- CsOsC3O3Cl3 (P21/c), 189Os Mössbauer spectrum: DFT (r2SCAN) δ(Os) relative to the ¹⁸⁹Ir source -0.04 mm/s
- Sr3Os2O9 (R-3m), 189Os Mössbauer spectrum: DFT (r2SCAN) δ(Os) relative to the ¹⁸⁹Ir source -0.99 mm/s
- Ba2SmOsO6 (Fm-3m), 189Os Mössbauer spectrum: DFT (r2SCAN) δ(Os) relative to the ¹⁸⁹Ir source -0.22 mm/s